Simulation summary

Within r2SCAN+rVV10, F-43m AlP(111)B on F-43m AlAs(111)A, fit 3 is found to have a work of separation (WoS) of 2.46 J/m2, a min. cross-interface atomic distance of 2.37 angstrom and an interfacial dipole of 0.25 eV.
Li₃B₅O₈(OH)₂ (space group #92) was studied in r2SCAN, where its ∂E_g/∂p equals 54.2 meV/GPa, its calculated dE_g/d ln V equals -4.10 eV, its calculated direct-gap volume deformation potential a_V equals -4.09 eV and its B equals 75.6 GPa.
Within r2SCAN, the (01-12) surface of ternary skutterudite Rh2Ge3Se3 (space group R-3) (ending in half a plane of Rh4Ge2Se2 over 2 Se, from the bulk band edges) is found to have a surface electron affinity χ of 3.97 eV.
Within PBEsol, Ti₄Co₃Cu (space group #47) is found to have a density of states N(E) averaged over approximately E_F ± 0.2 eV of 1.077 states/eV per atom, a spin polarization near the Fermi level of 7.11 % and a largest local spin magnetic moment μ_spin of 0.364 Bohr magnetons.
La₂RhAgZn₄ (space group #38) was studied in r2SCAN, where its L* value equals 80, its a* (CIELAB colour) equals -2, its yellowness (b*) equals 4 and its chroma C* equals 4.
Rb3Ag2NpBr9 (space group P-3m1) was studied in HSE06, where its calculated direct band gap equals 1.39 eV.
C₂₆H₃₈N₆S₂ (space group #2) was studied in r2SCAN+rVV10, where its second-order elastic constant C24 equals 0.2 GPa, its second-order elastic constant C25 equals -2.1 GPa, its second-order elastic constant C26 equals 0.7 GPa, its second-order elastic constant C34 equals -1.6 GPa, its second-order elastic constant C35 equals -0.6 GPa and its second-order elastic constant C36 equals 1.6 GPa.
Within r2SCAN, melt-quenched amorphous Si–Al–O–N (19.2 at.% Si, 18.5 at.% Al, 54.9 at.% O and 7.5 at.% N) (remark: a learned potential made the glass) is found to have an ε(0) of 6.480.